Computed values

SnSi6C3Ge4 (Cm), +0.75% uniaxial strain along [100] by PBEsol -> longest Ge–X distance (X = first-shell neighbor) 2.769 Å
monoclinic Zr₂PbGeS₆Se₂ (Cm, no. 8), at 4.5 gigapascals by r2SCAN+D3(BJ) -> longest Ge–X distance (X = first-shell neighbor) 2.479 Å, volume change -11.15 %